Calculated properties

Calculations on CaSi(BO3)2 (space group R-3) with HSE06 yield a calculated smallest direct gap of 7.97 eV.

Calculations on Ba5O(PO4)3 (space group P63/m) with HSE06 yield a calculated smallest direct gap of 3.17 eV.

Calculations on monoclinic Li₂Pb₃PuS₆ (space group C2/m, No. 12) with HSE06 yield a calculated smallest direct gap of 1.36 eV.

Calculations on rhombohedral Ra₂NF (space group R3̄m, No. 166) with HSE06 yield a calculated smallest direct gap of 1.75 eV, a calculated fundamental gap including spin–orbit effects of 1.61 eV and a calculated direct gap Eg,dir with spin-orbit coupling included of 1.68 eV.